Simulation summary

[r2SCAN+rVV10] tetragonal ordered HgTe0.25Se0.25S0.5 (space group I-42m, no. 121): volume of the unit cell (16 atoms) = 457.4 Å³, volume per atom = 28.59 Å³
[GGA-PBEsol] orthorhombic CdPbTa2O7 (space group Imma, no. 74): volume of the unit cell = 586.5 Å³, number of formula units Z = 4, volume per atom = 13.33 Å³